DFT results

[DFT (r2SCAN)] In1 Mg1 Pd1 Ti1 (space group P4mm, no. 99): ΔE_hull = 66 meV/atom, atomization energy per atom = 3.65 eV atom⁻¹, density of states at the Fermi level = 0.58 per eV per atom, bare linear specific-heat coefficient γb = 5.44 mJ/(mol K²), calculated density = 6.70 g/cm³
[PBEsol+DMFT] Y3Ru2Ni (space group P4/mmm): electronic specific heat coefficient = 6.048 mJ/(mol K²)
[PBEsol+DMFT] Nb10 Pb1 Sn1 (space group C2/m, no. 12): electronic specific heat coefficient = 29.26 mJ/(mol K²)
[PBEsol+DMFT] Bi2 Co1 Hf3 Zr3 (space group P-62m, no. 189), -1% biaxial strain in the (0001) plane: electronic specific heat coefficient = 18.000 mJ/(mol K²)
[DFT (r2SCAN)] Cd1 Mg1 S2 (space group Pna2_1, no. 33): heat capacity at constant volume (50 K) = 25.6 J/(mol K), heat capacity at constant volume (100 K) = 51.6 J/(mol K), heat capacity at constant volume (200 K) = 80.4 J/(mol K), heat capacity at constant volume (298 K) = 90.0 J/(mol K), heat capacity at constant volume (600 K) = 97.2 J/(mol K), heat capacity at constant volume (1000 K) = 98.8 J/(mol K)
[PBEsol+DMFT] Fe1 Lu1 Zn4 (space group F-43m, no. 216): electronic specific heat coefficient = 46.338 mJ/(mol K²)
[DFT (r2SCAN)] Ti3VNi12 (space group P4/mmm): ΔE_hull = 34 meV/atom, atomization energy per atom = 5.03 eV atom⁻¹, density of states at the Fermi level = 0.27 per eV per atom, bare linear specific-heat coefficient γb = 10.2 mJ/(mol K²), calculated density = 8.25 g/cm³
[DFT (r2SCAN)] Ga1 Li3 N2 (space group Ia-3, no. 206): entropy of lattice vibrations at 50 K = 1.8 J/(mol K), entropy of lattice vibrations at 100 K = 11.4 J/(mol K), entropy of lattice vibrations at 200 K = 45.6 J/(mol K), entropy of lattice vibrations at 298 K = 81.6 J/(mol K), entropy of lattice vibrations at 600 K = 168.0 J/(mol K), entropy of lattice vibrations at 1000 K = 240.0 J/(mol K)